First-principles data

formula & space group & system & theory & direction-averaged surface stress (tensile positive) [N/m] \\
\hline
PrNiGe2 & Cmcm & (001) surface, ending in PrNiGe2 over PrNiGe2 & r2SCAN & 2.3 \\
C15 NaAu$_2$ & - & (100) face, outermost layer a half-occupied layer of Na, subsurface 2 Au & r2SCAN & 0.7 \\
LiYbCu$_2$P$_2$ & P$\bar{3}$m1 & (01$\bar{1}$1) face, outermost layer a half-occupied layer of Li, subsurface Cu & r2SCAN & 1.2 \\
Nb5MoSn2 & P-4m2 & (001) surface, ending in half a plane of Mo over Nb2Sn & r2SCAN & 1.6 \\
ReOF4 & C2/c & (100) surface, ending in 2 F over OF & r²SCAN+rVV10 & 0.1 \\
Sr$_2$RhF$_8$ & C2/m & (110) face, outermost layer F, subsurface Sr & r2SCAN & 1.7 \\
RbYbS$_2$ & R$\bar{3}$m & (0001) face, outermost layer a half-occupied layer of Rb, subsurface S & r²SCAN+rVV10 & 0.1 \\
manganese disulfide & Pnnm & (100) face, outermost layer S, subsurface Mn & r2SCAN & 1.2 \\
BaSn & Cmcm & (001) face, outermost layer BaSn, subsurface BaSn & r2SCAN & 1.0 \\
Ni$_2$TaAl & Fm$\bar{3}$m & (111) face, outermost layer a half-occupied layer of Al, subsurface Ni & r2SCAN & 1.9 \\
MnIr$_2$Te$_6$ & C2/m & (100) face, outermost layer Te, subsurface Ir & r2SCAN & 1.2 \\
CaCo$_2$As$_2$ & I4/mmm & (001) face, outermost layer a half-occupied layer of Ca, subsurface As & r2SCAN & 1.4 \\